PBEsol gives CdHgSeTe (space group P3m1) a cell volume of 126.3 Å³ and a number of formula units Z of 1.

PET-MAD-S 1.6 (machine-learned potential) predicts that chalcopyrite CdGeP2 (space group I-42d) has a cell volume of 360.0 Å³ and a number of formula units Z of 4.

r2SCAN gives Au (space group P63/mmc) a cell volume (6 atoms) of 105.2 Å³.

vdW-DF-cx gives OsO2 (space group P4_2/mnm) a cell volume (6 atoms) of 63.72 Å³.

PBEsol gives Mo8AlCdGe2C4 (space group Imm2) a cell volume of 426.2 Å³, a number of atoms in the cell of 32 and a volume per atom of 13.32 Å³.

r2SCAN+rVV10 predicts that InTeI (space group P3m1) has a cell volume of 118.9 Å³ and a number of atoms in the cell of 3.

PET-OMAD-S (machine-learned potential) predicts that Ta4ZnGeC2 (space group P-6m2) has a cell volume of 111.4 Å³ and a number of atoms in the cell of 8.

rev-vdW-DF2 gives Ga3Se2S (space group P3m1) a cell volume of 285.7 Å³ and a number of atoms in the cell of 12.

r2SCAN+D3(BJ)-ATM gives AlGaV2O8 (space group C2/m) a cell volume of 264.4 Å³, a number of formula units Z of 2 and a volume per atom of 11.02 Å³.

PBEsol predicts that BaC2 (space group R-3m) has a cell volume (hexagonal axes, 9 atoms) of 166.4 Å³.

BLYP+D3 predicts that PbZnSeTe (space group Pmm2) has a cell volume (4 atoms) of 119.4 Å³.

PBEsol predicts that SnSi2Ge3 (space group P3m1) has a cell volume (Z = 2) of 281.8 Å³.

LDA gives PdAs2S6 (space group C2/m) a cell volume of 337.5 Å³, a number of formula units Z of 2 and a volume per atom of 18.75 Å³.

Stillinger-Weber (force field) gives ordered Cd0.2Zn0.8S (space group R3m) a cell volume (hexagonal axes, 30 atoms) of 621.7 Å³ and a volume per atom of 20.72 Å³.

r2SCAN predicts that Rh has a cell volume of 54.88 Å³, a number of atoms in the cell of 4 and a volume per atom of 13.72 Å³.

PBEsol predicts that perovskite CaNbO3 has a cell volume (20 atoms) of 241.2 Å³.

PBEsol gives YNiC2 (space group Amm2) a cell volume of 94.38 Å³, a number of formula units Z of 2 and a volume per atom of 11.80 Å³.

r2SCAN gives Cu3BiPAs2 (space group P-6m2) a cell volume (7 atoms) of 171.6 Å³.

rev-vdW-DF2 gives HfTiS2Se2 (space group C2/m) a cell volume of 259.8 Å³, a number of formula units Z of 2 and a volume per atom of 21.65 Å³.

r2SCAN+U predicts that SrBiCoSbO6 (space group Pc) has a cell volume of 516.4 Å³ and a number of formula units Z of 4.

PBE+D3(BJ) predicts that CdI2-type PtSe2 has a cell volume of 59.23 Å³ and a number of formula units Z of 1.

r2SCAN+rVV10 gives K4PtSn9 (space group I4mm) a cell volume of 1035 Å³, a number of formula units Z of 2 and a volume per atom of 36.95 Å³.

r2SCAN0 gives rutile TiO2 a cell volume (6 atoms) of 61.08 Å³ and a volume per atom of 10.18 Å³.

r2SCAN gives Nb5Si3B (space group P6_3/mcm) a cell volume (Z = 2) of 265.9 Å³.